DFT results

HLE16 gives BeO₂ (beryllium peroxide) (Pa3̄, #205) a relative permittivity εr (electronic contribution, averaged over directions) of 3.317, a long-wavelength index of refraction (isotropic average) of 1.821 and an optical anisotropy Δn (ne − no) of 0.000.
r2SCAN predicts that holmium cobalt indium germanide (Ho₇Co₄InGe₁₂) (P4/m, #83) has an In 5p electron count per atom (filled states) of 2.1, an occupied In 5p band center relative to the Fermi level of -3.08 eV, a Ge 4s electron count per atom (filled states) of 1.4, an occupied Ge 4s band center relative to the Fermi level of -8.87 eV, a Ge 4p electron count per atom (filled states) of 2.8 and an occupied Ge 4p band center relative to the Fermi level of -3.25 eV.
r²SCAN+rVV10 predicts that C₈H₄N₂ (P2₁/c, #14) has an E_hull of 314 meV per atom, an atomisation energy per atom of 5.59 eV atom⁻¹ and a mass density of 1.40 g/cm^3.
r2SCAN gives intermetallic La₆RuPd₂ (P2₁/c, #14) a maximum ρλ over the transport axes of 40.1 ×10⁻¹⁶ Ω m².
r2SCAN gives intermetallic La₆Fe₂Cu (Immm, #71) a mean atomic volume of 28.6 Å^3/atom.
HSE06 gives Fr2HgTe2 (C2/m) a theoretical bandgap of 2.26 eV.
r²SCAN+U predicts that barium lutetium iron oxide (Ba₂LuFeO₆) (Fm3̄m, #225) (calculated at 600 K) has a lattice thermal conductivity of 3.6 W/m-K, a phonon thermal conductivity of the isotopically pure crystal of 3.6 W/m-K, a lattice thermal conductivity κL for 100 nm grains of 2.7 W/m-K, a lattice thermal diffusivity (D_lat) of 1.2 mm²/s, a CV per unit volume of 2.92 MJ/(m³ K) and a heat-capacity-weighted anharmonic linewidth-to-frequency ratio in percent of 3.9.
r²SCANh predicts that Ga8O5(BO4)(BO3)3 (Cm) has a mean atomic volume of 11.2 Å^3/atom.
HSE06 gives magnesium aluminum titanium oxide (MgAl₂TiO₆) (R3, #146) a theoretical Eg (direct) of 5.30 eV and a theoretical band gap with SOC of 5.23 eV.
r2SCAN predicts that intermetallic PuFeAl₂ (Cmcm, #63) has a mass density of 8.46 g/cm^3, an energy relative to competing phases of 43 meV per atom, an atomisation energy per atom of 4.10 eV atom⁻¹ and an electronic density of states at the Fermi level N(EF) of 0.40 per eV per atom.
r²SCAN with HSE06 band edges gives a native Ag interstitial in AgBS₂ (R3c, #161) (in the growth regime where the defect forms most readily) (remark: further charges may be stable) a formation energy at the VBM for charge state +1 of -0.25 eV, a formation energy at the VBM for charge state 0 of 1.81 eV and a formation energy at the VBM for charge state -1 of 3.78 eV.
HSE06+SOC gives the junction between In₀.₈₁₂₅Ga₀.₁₈₇₅Sb and In₀.₇₅Al₀.₂₅Sb, coherently strained to (110)-oriented In₀.₈₁₂₅Ga₀.₁₈₇₅Sb a barrier height for electrons going from In₀.₈₁₂₅Ga₀.₁₈₇₅Sb to In₀.₇₅Al₀.₂₅Sb of 0.313 eV, a barrier height for holes going from In₀.₈₁₂₅Ga₀.₁₈₇₅Sb to In₀.₇₅Al₀.₂₅Sb of 0.105 eV, a theoretical bandgap of In₀.₈₁₂₅Ga₀.₁₈₇₅Sb of 0.087 eV and a theoretical bandgap of In₀.₇₅Al₀.₂₅Sb of 0.504 eV.